Q: What does r²SCAN+rVV10 give for K2Sc2NpS6 [C2/m, no. 12]?
A: The K root mean square displacement (1D RMSD) at 298 K is 0.133 Å, the Sc root mean square displacement (1D RMSD) at 298 K is 0.094 Å, the Np root mean square displacement (1D RMSD) at 298 K is 0.086 Å and the S root mean square displacement (1D RMSD) at 298 K is 0.097 Å.

Task: estimate the DFT (r2SCAN) result for MgIrF6 [R-3].
Answer: Mg root mean square displacement (1D RMSD) at 298 K 0.092 Å, Ir root mean square displacement (1D RMSD) at 298 K 0.077 Å and F root mean square displacement (1D RMSD) at 298 K 0.113 Å

Task: estimate the DFT (r2SCAN) result for Ba3AgSbO6 [R-3c, no. 167].
Answer: Ag root mean square displacement (1D RMSD) at 298 K 0.143 Å, Ba root mean square displacement (1D RMSD) at 298 K 0.087 Å, Sb root mean square displacement (1D RMSD) at 298 K 0.066 Å and O root mean square displacement (1D RMSD) at 298 K 0.098 Å

Task: estimate the DFT (r2SCAN) result for HfPdGa [P-62c].
Answer: Hf root mean square displacement (1D RMSD) at 298 K 0.073 Å, Pd root mean square displacement (1D RMSD) at 298 K 0.081 Å and Ga root mean square displacement (1D RMSD) at 298 K 0.089 Å

Task: estimate the DFT (r2SCAN) result for CaCu(AsO4)(OH) [P212121, no. 19].
Answer: Ca root mean square displacement (1D RMSD) at 298 K 0.087 Å, Cu root mean square displacement (1D RMSD) at 298 K 0.084 Å, H root mean square displacement (1D RMSD) at 298 K 0.140 Å, As root mean square displacement (1D RMSD) at 298 K 0.070 Å and O root mean square displacement (1D RMSD) at 298 K 0.093 Å

Task: estimate the r²SCAN+U result for orthorhombic perovskite NaCoF3.
Answer: Na root mean square displacement (1D RMSD) at 298 K 0.128 Å, Co root mean square displacement (1D RMSD) at 298 K 0.082 Å and F root mean square displacement (1D RMSD) at 298 K 0.115 Å

Q: What does DFT (r2SCAN) give for RbZn4As2P [P4/mmm, no. 123]?
A: The Rb root mean square displacement (1D RMSD) at 298 K is 0.153 Å, the Zn root mean square displacement (1D RMSD) at 298 K is 0.130 Å, the As root mean square displacement (1D RMSD) at 298 K is 0.110 Å and the P root mean square displacement (1D RMSD) at 298 K is 0.119 Å.

Q: What does DFT (r2SCAN) give for Sr3GdRhO6 [R-3c, no. 167]?
A: The Sr root mean square displacement (1D RMSD) at 298 K is 0.075 Å, the Gd root mean square displacement (1D RMSD) at 298 K is 0.064 Å, the Rh root mean square displacement (1D RMSD) at 298 K is 0.056 Å and the O root mean square displacement (1D RMSD) at 298 K is 0.082 Å.

Task: estimate the r²SCAN+U result for ZnFeTi(PO4)3 [R3c].
Answer: Zn root mean square displacement (1D RMSD) at 298 K 0.112 Å, Fe root mean square displacement (1D RMSD) at 298 K 0.071 Å, Ti root mean square displacement (1D RMSD) at 298 K 0.068 Å, P root mean square displacement (1D RMSD) at 298 K 0.069 Å and O root mean square displacement (1D RMSD) at 298 K 0.099 Å

Q: What does r²SCAN+rVV10 give for CaAg2Te2 [P-3m1, no. 164]?
A: The Ag root mean square displacement (1D RMSD) at 298 K is 0.164 Å, the Ca root mean square displacement (1D RMSD) at 298 K is 0.132 Å and the Te root mean square displacement (1D RMSD) at 298 K is 0.120 Å.

Task: estimate the DFT (r2SCAN) result for LiNb2O5 [Cmcm].
Answer: Li root mean square displacement (1D RMSD) at 298 K 0.139 Å, Nb root mean square displacement (1D RMSD) at 298 K 0.064 Å and O root mean square displacement (1D RMSD) at 298 K 0.089 Å

Q: What does DFT (r2SCAN) give for BaCdPF [P4/nmm, no. 129]?
A: The Ba root mean square displacement (1D RMSD) at 298 K is 0.099 Å, the Cd root mean square displacement (1D RMSD) at 298 K is 0.106 Å, the P root mean square displacement (1D RMSD) at 298 K is 0.098 Å and the F root mean square displacement (1D RMSD) at 298 K is 0.112 Å.

Task: estimate the DFT (r2SCAN) result for Cu2MnInS4 [I-42m, no. 121].
Answer: Cu root mean square displacement (1D RMSD) at 298 K 0.122 Å, Mn root mean square displacement (1D RMSD) at 298 K 0.108 Å, In root mean square displacement (1D RMSD) at 298 K 0.109 Å and S root mean square displacement (1D RMSD) at 298 K 0.103 Å

Q: What does DFT (r2SCAN) give for RhAsS [P213, no. 198]?
A: The Rh root mean square displacement (1D RMSD) at 298 K is 0.053 Å, the As root mean square displacement (1D RMSD) at 298 K is 0.057 Å and the S root mean square displacement (1D RMSD) at 298 K is 0.060 Å.

Q: What does DFT (r2SCAN) give for Cd2UO5 [C2/c, no. 15]?
A: The Cd root mean square displacement (1D RMSD) at 298 K is 0.111 Å, the U root mean square displacement (1D RMSD) at 298 K is 0.077 Å and the O root mean square displacement (1D RMSD) at 298 K is 0.117 Å.

Task: estimate the DFT (r2SCAN) result for MgIr3Si7 [R-3c, no. 167].
Answer: Mg root mean square displacement (1D RMSD) at 298 K 0.118 Å, Ir root mean square displacement (1D RMSD) at 298 K 0.053 Å and Si root mean square displacement (1D RMSD) at 298 K 0.070 Å

Task: estimate the r²SCAN+rVV10 result for InTe [R-3m, no. 166].
Answer: In root mean square displacement (1D RMSD) at 298 K 0.147 Å and Te root mean square displacement (1D RMSD) at 298 K 0.141 Å

Task: estimate the r²SCAN+rVV10 result for ScPSe2S2 [P-1, no. 2].
Answer: Sc root mean square displacement (1D RMSD) at 298 K 0.116 Å, P root mean square displacement (1D RMSD) at 298 K 0.110 Å, Se root mean square displacement (1D RMSD) at 298 K 0.127 Å and S root mean square displacement (1D RMSD) at 298 K 0.118 Å

Task: estimate the DFT (r2SCAN) result for SrGd2O4 [Fd-3m].
Answer: Sr root mean square displacement (1D RMSD) at 298 K 0.083 Å, Gd root mean square displacement (1D RMSD) at 298 K 0.073 Å and O root mean square displacement (1D RMSD) at 298 K 0.086 Å

Q: What does DFT (r2SCAN) give for cementite-type Cr3C?
A: The Cr root mean square displacement (1D RMSD) at 298 K is 0.058 Å and the C root mean square displacement (1D RMSD) at 298 K is 0.068 Å.

Task: estimate the DFT (r2SCAN) result for CaCu3Sn4O12 [Im-3, no. 204].
Answer: Ca root mean square displacement (1D RMSD) at 298 K 0.106 Å, Cu root mean square displacement (1D RMSD) at 298 K 0.068 Å, Sn root mean square displacement (1D RMSD) at 298 K 0.054 Å and O root mean square displacement (1D RMSD) at 298 K 0.081 Å

Q: What does r²SCAN+U give for BaFe2(P2O7)2 [P-1, no. 2]?
A: The Ba root mean square displacement (1D RMSD) at 298 K is 0.112 Å, the Fe root mean square displacement (1D RMSD) at 298 K is 0.071 Å, the P root mean square displacement (1D RMSD) at 298 K is 0.070 Å and the O root mean square displacement (1D RMSD) at 298 K is 0.092 Å.

Q: What does DFT (r2SCAN) give for Sc3Ti5N8 [R-3m, no. 166]?
A: The Sc root mean square displacement (1D RMSD) at 298 K is 0.053 Å, the Ti root mean square displacement (1D RMSD) at 298 K is 0.059 Å and the N root mean square displacement (1D RMSD) at 298 K is 0.058 Å.

Task: estimate the DFT (r2SCAN) result for ZnInRhO4 [Imma, no. 74].
Answer: Zn root mean square displacement (1D RMSD) at 298 K 0.078 Å, In root mean square displacement (1D RMSD) at 298 K 0.068 Å, Rh root mean square displacement (1D RMSD) at 298 K 0.055 Å and O root mean square displacement (1D RMSD) at 298 K 0.072 Å

Task: estimate the r²SCAN+rVV10 result for Th3As4 [I-43d].
Answer: Th root mean square displacement (1D RMSD) at 298 K 0.071 Å and As root mean square displacement (1D RMSD) at 298 K 0.076 Å

Q: What does DFT (r2SCAN) give for pyrochlore Tm2Ru2O7?
A: The Tm root mean square displacement (1D RMSD) at 298 K is 0.072 Å, the Ru root mean square displacement (1D RMSD) at 298 K is 0.051 Å and the O root mean square displacement (1D RMSD) at 298 K is 0.071 Å.

Task: estimate the DFT (r2SCAN) result for MoRu7 [P-6m2].
Answer: Mo root mean square displacement (1D RMSD) at 298 K 0.051 Å and Ru root mean square displacement (1D RMSD) at 298 K 0.050 Å

Q: What does DFT (r2SCAN) give for UFe4Al8 [I4/mmm, no. 139]?
A: The U root mean square displacement (1D RMSD) at 298 K is 0.065 Å, the Fe root mean square displacement (1D RMSD) at 298 K is 0.065 Å and the Al root mean square displacement (1D RMSD) at 298 K is 0.075 Å.

Q: What does r²SCAN+rVV10 give for La3AlO [Pm-3m]?
A: The La root mean square displacement (1D RMSD) at 298 K is 0.093 Å, the Al root mean square displacement (1D RMSD) at 298 K is 0.104 Å and the O root mean square displacement (1D RMSD) at 298 K is 0.085 Å.

Task: estimate the DFT (r2SCAN) result for rock-salt CsF [Fm-3m].
Answer: Cs root mean square displacement (1D RMSD) at 298 K 0.154 Å and F root mean square displacement (1D RMSD) at 298 K 0.171 Å

Task: estimate the r²SCAN+rVV10 result for SrIn2As2 [P63/mmc, no. 194].
Answer: Sr root mean square displacement (1D RMSD) at 298 K 0.101 Å, In root mean square displacement (1D RMSD) at 298 K 0.104 Å and As root mean square displacement (1D RMSD) at 298 K 0.096 Å

Q: What does DFT (r2SCAN) give for Fe2Co3 [I4/mmm]?
A: The Fe root mean square displacement (1D RMSD) at 298 K is 0.059 Å and the Co root mean square displacement (1D RMSD) at 298 K is 0.059 Å.